aluminum orthoarsenate in #65; DFT (PBE); cell volume 111.8 Å³; number of atoms in the cell 12
V5Al8 in #42; r2SCAN meta-GGA; cell volume (Z = 8) 1571 Å³